DFT results

1. Nb2CN (Amm2): r2SCAN meta-GGA cell volume V (24 atoms) 284.6 Å³
2. CuScO3 (Pnma): r2SCAN meta-GGA cell volume V (20 atoms) 195.4 Å³
3. TiV3 (Cmcm): r2SCAN meta-GGA cell volume V 227.7 Å³, number of atoms in the cell 16
4. Rb2WOCl5 (I4mm): r²SCAN+U+rVV10 cell volume V 471.1 Å³, number of formula units Z 2
5. TaPd (P4/nmm): DFT (PBEsol) cell volume V (Z = 2) 64.44 Å³
6. Pt3Sb (P63/mmc): SevenNet-0 (machine-learned potential) cell volume V (8 atoms) 137.9 Å³
7. CoMn (Pm-3m): DFT (PBEsol) cell volume V (2 atoms) 22.17 Å³, volume per atom 11.08 Å³
8. AlTaS4 (P-6m2): PBE+D3(BJ) cell volume V 213.7 Å³, number of formula units Z 2
9. La3Y2Mg (P4/mmm): r2SCAN meta-GGA cell volume V (6 atoms) 208.1 Å³
10. Gd6Ga2CO (Fm-3m): MACE-MPA-0 (machine-learned potential) cell volume V 909.4 Å³, number of formula units Z 4
11. Ti3Pd2Ni2P4 (Pm): MACE-MPA-0 (machine-learned potential) cell volume V 159.0 Å³, number of atoms in the cell 11
12. Ta2Ni2InGa (P-4m2): r2SCAN meta-GGA cell volume V 98.88 Å³, number of atoms in the cell 6
13. KCuCdF6 (Imma): r2SCAN meta-GGA cell volume V (Z = 4) 517.0 Å³
14. CaAg2Ga3 (C2/m): r2SCAN meta-GGA cell volume V 465.8 Å³, number of atoms in the cell 24, volume per atom 19.41 Å³
15. rock-salt CdSe: PET-MAD-S 1.6 (machine-learned potential) cell volume V 183.4 Å³, number of atoms in the cell 8
16. CsYCdBr6 (P312): vdW-DF3-opt2 (remark: doubtful: it relaxed to a cell whose proportions differ from the given one's by over 8%) cell volume V (Z = 1) 348.0 Å³, volume per atom 38.67 Å³
17. ordered Sn0.5Si0.5O2 (I-4): DFT (PBE) cell volume V 219.6 Å³, number of atoms in the cell 12
18. Ag3PO4 (P-43n): revPBE cell volume V (16 atoms) 237.8 Å³, volume per atom 14.86 Å³
19. tetragonal YOCl (P4/nmm): DFT (PBE) cell volume V 103.4 Å³, number of formula units Z 2, volume per atom 17.24 Å³
20. spinel Co3Se4 (Fd-3m): r2SCAN meta-GGA cell volume V 938.5 Å³, number of formula units Z 8
21. Ca6Tl2O (Fm-3m): DFT (PBEsol) cell volume V (36 atoms) 952.3 Å³
22. NiSe2 (P-3m1): optB86b-vdW cell volume V 53.66 Å³, number of formula units Z 1
23. Tl2(BH4)Cl (R3m): vdW-DF-cx cell volume V (hexagonal axes) 418.6 Å³, number of atoms in the cell 24
24. Ca3N2 (P63/mmc): PET-OMAD-S+D3(BJ) (machine-learned potential) cell volume V 179.4 Å³, number of atoms in the cell 10
25. monoclinic Ga2Se3: DFT (PBEsol) cell volume V 489.2 Å³, number of formula units Z 4
26. SrIrRhB2 (I-4m2): MACE-MPA-0 (machine-learned potential) cell volume V 166.3 Å³, number of formula units Z 2
27. Mg4Sn3S7 (Imm2): r2SCAN meta-GGA cell volume V (Z = 2) 587.5 Å³
28. Ba3SiO5 (I4/mcm): DFT (PBEsol) cell volume V 584.7 Å³, number of atoms in the cell 36
29. Co2NiGa2 (Cmcm): r2SCAN meta-GGA cell volume V 233.4 Å³, number of formula units Z 4
30. La3Rh4Ge4 (Immm): PET-OMAD-S (machine-learned potential) cell volume V (22 atoms) 436.4 Å³
31. CaFeSi2O6 (C2/c): r²SCANh cell volume V (Z = 4) 447.6 Å³
32. BaLa2SnO6 (R-3): HSE06 hybrid DFT cell volume V (hexagonal axes, 30 atoms) 505.8 Å³, volume per atom 16.86 Å³